With r2SCAN+rVV10, we obtain for Au3In3P4 in R3m a volume of the conventional unit cell (hexagonal axes) of 680.7 Å³ and a number of atoms in the cell of 30. With GGA-PBEsol, we obtain for C40 TaSi2 in P6222 a unit cell volume of 128.9 Å³ and a number of formula units Z of 3.